First-principles data

r2SCAN+rVV10 run on P6̄m2 InSe(0001)/Pnnm Bi₂O₂S(021) stack finished: work of separation W_sep = 0.26 J m-2, shortest nearest-neighbour distance across the interface = 3.40 Å, interfacial dipole shift = -0.11 eV